DFT results

1. Tl2AlGe4BO12 in #82: r2SCAN meta-GGA unit cell volume 2402 Å³, number of atoms in the cell 160